{"formula": "Hf5ScN6", "sg": "C2/m, no. 12", "case": "He_i", "xc": "DFT (r2SCAN)", "remark": "in a cell of 12 atoms", "binding energy of a single interstitial He atom [eV]": -3.99, "relaxation volume Ω_rel of an interstitial helium atom [Å3]": 5.3}